1. SiGe3O8 in C2: PET-MAD-S 1.6 (machine-learned potential) unit cell volume 349.6 Å³, number of formula units Z 2, volume per atom 14.57 Å³
2. Ti₂VMoC₄ in P2/m: PBEsol unit cell volume (8 atoms) 77.02 Å³